We ran PET-OMAD-S (machine-learned potential) on Al3 Ga4 N7 (space group R3m, rhombohedral) and found that its unit cell volume (hexagonal axes, 42 atoms) is 462.1 Å³. We ran r2SCAN+rVV10 on Hf2 N3 Pb1 (space group R-3m, rhombohedral) and found that its unit-cell volume (hexagonal axes, Z = 3) is 267.3 Å³. We ran DFT-LDA on Co2 Ir1 Pd1 Si2 (space group P4mm, tetragonal) (remark: doubtful) and found that its unit cell volume (Z = 1) is 72.05 Å³. We ran rVV10 on Sn4 Te10 V1 (space group P-3m1, trigonal) and found that its volume of the unit cell is 475.6 Å³, its number of atoms in the cell is 15 and its volume per atom is 31.71 Å³.